IrNaKF6 (P312), iridium-193 Mössbauer spectra
functional: r2SCAN meta-GGA
Ir Mössbauer shift δ (w.r.t. Ir metal): -1.65 mm/s

IrPSeS3 (C2/m)
functional: r2SCAN+rVV10
elastic constant C46: 2.3 GPa

YSiF7 (P21)
functional: r2SCAN meta-GGA
average Bader volume per Y atom: 11.8 Å3
average Bader volume per Si atom: 2.3 Å3
average Bader volume per F atom: 13.5 Å3

V6MoRu5 (Cmmm)
functional: r2SCAN meta-GGA
logarithmic volume derivative of the magnetic moment: 4.41
bulk modulus: 252 GPa